DFT results

Within DFT (r2SCAN), orthorhombic FeCoB$_2$ [Pmc2$_1$] is found to have a states at the Fermi level per eV per atom of its element (Fe 3d) of 0.61, a states at the Fermi level per eV per atom of its element (Co 3d) of 0.51 and a states at the Fermi level per eV per atom of its element (B 2p) of 0.063.

rhombohedral Sr$_4$MgIn$_2$ [R$\bar{3}$m] was studied in DFT (r2SCAN), where its states at the Fermi level per eV per atom of its element (Sr 4d) equals 0.52, its states at the Fermi level per eV per atom of its element (In 5s) equals 0.006 and its states at the Fermi level per eV per atom of its element (In 5p) equals 1.60.

Within DFT (r2SCAN), LaIrAuSn2 [P4/nmm] is found to have a states at the Fermi level per eV per atom of its element (La 5d) of 0.70, a states at the Fermi level per eV per atom of its element (La 4f) of 0.11, a states at the Fermi level per eV per atom of its element (Ir 5d) of 0.49, a states at the Fermi level per eV per atom of its element (Au 5d) of 0.094, a states at the Fermi level per eV per atom of its element (Sn 5s) of 0.035 and a states at the Fermi level per eV per atom of its element (Sn 5p) of 0.39.

Within DFT (r2SCAN), orthorhombic Sr$_2$Pd$_3$ [Cmce] is found to have a states at the Fermi level per eV per atom of its element (Sr 4d) of 0.18 and a states at the Fermi level per eV per atom of its element (Pd 4d) of 0.099.